First-principles data

amorphous Nb0.84La0.16O2.34 / r2SCAN with HSE06's shift (remark: a learned potential made the glass) / theoretical Tauc bandgap Eg: 4.248 eV
amorphous HfO2-Al2O3-ZrO2-SiO2 (27.3 mol% ZrO2, 13.6 mol% Al2O3 and 12.5 mol% SiO2, balance HfO2) / r2SCAN with HSE06's shift (remark: a learned potential made the glass) / theoretical Tauc bandgap Eg: 5.502 eV / refractive index n at λ = 633 nm: 1.959
amorphous Si56Mg23Al13B8 oxide / r2SCAN with HSE06's shift (remark: a learned potential made the glass) / theoretical Tauc bandgap Eg: 6.376 eV / refractive index n at λ = 633 nm: 1.543
amorphous Nb70Si22Ta8 oxide / r2SCAN with HSE06's shift (remark: a learned potential made the glass) / theoretical Tauc bandgap Eg: 4.318 eV / refractive index n at λ = 633 nm: 2.042
amorphous Ta33W31Ba19Ti17 oxide / r2SCAN with HSE06's shift (remark: a learned potential made the glass) / theoretical Tauc bandgap Eg: 4.32 eV / refractive index n at λ = 633 nm: 1.939
amorphous HfO2-La2O3-SiO2-Ta2O5 (30.5 mol% SiO2, 17.2 mol% La2O3 and 15.2 mol% Ta2O5, balance HfO2) / r2SCAN with HSE06's shift (remark: a learned potential made the glass) / theoretical Tauc bandgap Eg: 5.207 eV / refractive index n at λ = 633 nm: 1.958
amorphous As49S22Sb16Se13 / r2SCAN with HSE06's shift (remark: a learned potential made the glass; this method failed a lab check: Tauc gap, between like materials) / theoretical Tauc bandgap Eg: 1.188 eV
amorphous As13Ge11Sb5Te71 / r2SCAN with HSE06's shift (remark: a learned potential made the glass; this method failed a lab check: Tauc gap, between like materials) / theoretical Tauc bandgap Eg: 0.604 eV